DFT results

Within GW (G₀W₀@PBEsol), scandium(III) selenide (Sc2Se3) (C2/c, no. 15) is found to have a calculated electronic band gap of 1.7 eV. Measurements on Sc2Se3 (Fddd) find a band gap of 2.13 eV. Within hybrid DFT (HSE06), Cu2HgSiS4 (I-42m, no. 121) (pressurized to 4 GPa) is found to have a calculated minimum vertical band gap of 1.815 eV and a direction-averaged hole mass mh (harmonic mean) of 0.492 m_e. Within HSE06 + SOC, ZrNb3O6 (R-3) is found to have a Seebeck coefficient along a at zero doping and T = 900 K of 392 μV/K and an intrinsic Seebeck coefficient along the c axis at 900 K of -260 μV/K. Ce2Ir3PdSi4 (P-4m2) was studied in hybrid DFT (HSE06), where its magnetic moment per atom equals 0.2 μ_B/atom. Li on Zn's site next to interstitial H in zinc-blende ZnSe (F-43m) was studied in hybrid DFT (HSE06), where its binding energy of the complex for EF at the VBM (energy cost of separating the pair) equals 0.77 eV, its binding energy of the complex for EF at midgap (energy cost of separating the pair) equals 0.77 eV, its binding energy of the complex for EF at the CBM (energy cost of separating the pair) equals -0.35 eV and its binding energy of the complex for neutral pair from neutral constituents (energy cost of separating the pair) equals 3.00 eV. Within SevenNet-l3i5 (machine-learned potential), HfTi4C2N3 (I4mm, no. 107) is found to have a softest optical mode frequency at q = 0 (negative if unstable) of 110.2 1/cm. Within a learned potential, Ge27Si18Se55 glass is found to have a mass density (ρ) of 3.898 g cm⁻³, a total atomic number density of 34.473 atoms/nm³ and a mean coordination number of 2.895. Within DFT (r2SCAN), scandium hafnium niobium nitride (Sc2Hf3NbN6) (C2/m, no. 12) is found to have a free-carrier plasma energy without interband screening of 4.52 eV, a minimum Drude plasma frequency over polarization directions of 3.29 eV, an energy of the lowest-lying plasmon of 3.04 eV, a photon-energy span of the clear window above the plasmon of 0.00 eV, a plasmonic quality factor −ε1/ε2 at 633 nm of 2.3 and a solar absorptance αs (opaque) of 26 %. Within DFT (r2SCAN), the Sc-Ti-Co compound ScTi2Co2 (P4/mbm, no. 127) is found to have a maximum ρλ over the transport axes of 25.9 ×10⁻¹⁶ Ω m². Within DFT (r2SCAN), the Ba-Mg-Zn-Ga compound Ba2Mg4Zn3Ga (P-4m2, no. 115) is found to have a ΔEf of -0.1 eV per atom. bismuth niobate (BiNbO4) (I41/a, no. 88) (in the unit cell of BiVO4) was studied in TASK, where its calculated electronic band gap equals 3.6 eV. When unstrained BiNbO4 (phase not stated) is measured, the band gap is 2.6 eV. Within MACE-MPA-0 (machine-learned potential), cobalt nitride (Co8N) (Fm-3m, no. 225) is found to have a longitudinal sound speed in the polycrystalline material of 6.045 km s⁻¹, a shear sound speed (polycrystalline) of 3.375 km s⁻¹ and a Debye temperature from elastic constants of 513.6 K. Within DFT (r2SCAN), half-Heusler TiNiSb is found to have a largest local spin moment inside an integration sphere of 0.46 μ_B. Within DFT (r2SCAN), inverse Heusler Mn2NiGa (F-43m, no. 216) is found to have a shear elastic modulus of 35.3 GPa, a Young's modulus E of 96.4 GPa, a Poisson's ratio ν of 0.37, a calculated density of 7.64 g cm⁻³, a bulk modulus of 121 GPa and a universal elastic anisotropy (AU) of 55. Ca2TeAt2 (P-3m1, no. 164) was studied in r2SCAN shifted to the HSE06 gap + SOC, where its refractive index in the long-wavelength limit equals 2.25, its optical dielectric constant equals 5.05, its n(589 nm) equals 2.40, its Δn(λ → ∞) equals 0.012, its double refraction for 589 nm light equals 0.019 and its threshold energy for direct absorption of 1 per micrometer equals 3.29 eV. Within DFT (r2SCAN), sodium selenate (Na2SeO4) (Fddd, no. 70) is found to have a shear elastic modulus of 22.7 GPa, a Young's modulus E of 58.1 GPa, a Poisson's ratio ν of 0.28, a calculated density of 3.25 g cm⁻³, a bulk modulus of 42.5 GPa and a universal elastic anisotropy (AU) of 0.82. In the lab, it shows a density of 3213 kg/m³ (290 K). Sr2MgReO6 (C2/m) was studied in DFT (r2SCAN), where its mean atomic spin moment of rhenium including its induced spin density equals 0.99 μ_B. palladium indium telluride (PdInTe4) (P-1, no. 2) was studied in r2SCAN+rVV10, where its exfoliation energy (E_exf) equals 33.5 meV/Å² and its non-dispersion part of the exfoliation energy equals 17.2 meV/Å². Within DFT (PBEsol), the Er-Lu-Ni-Ga compound ErLuNi2Ga4 (Amm2, no. 38) is found to have a density of states N(E) averaged over approximately EF ± 0.2 eV of 1.254 states/eV per atom, a DOS spin polarization near EF of -66.37 % and a highest spin magnetic moment among all atomic sites of 2.597 μ_B. Within DFT (r2SCAN), Y4FeGe8 (Pmm2) is found to have a ΔEf of -0.6 eV per atom. Within DFT (r2SCAN), potassium manganese technetium oxide (KMnTc2O8) (P-3m1, no. 164) is found to have a ΔEf of -1.7 eV per atom. lanthanum silver oxide (LaAgO) (P4/nmm, no. 129) was studied in DFT (r2SCAN), where its lattice parameter a equals 4.039 Å, its c lattice constant equals 7.869 Å, its calculated density equals 6.798 g cm⁻³, its average nearest-neighbor distance ⟨dNN⟩ equals 2.589 Å and its mean La–neighbor distance (4 nearest neighbors) equals 2.366 Å. Within r2SCAN shifted to the HSE06 gap, Al8O5(BO4)(BO3)3 (C2/m) is found to have a threshold energy for direct absorption of 1 per micrometer of 7.48 eV, a calculated onset–gap separation (E_onset − E_gap) of 1.29 eV, a threshold energy for direct absorption of 10 per micrometer of 8.90 eV, an α_dir(589 nm) of 0.00 per μm and an ideal solar cell efficiency for a 0.5 μm thick absorber with direct absorption only of 0.0 %. LaFeAl3 (Pm-3m) was studied in DFT (PBEsol), where its bulk modulus B0 equals 94 GPa.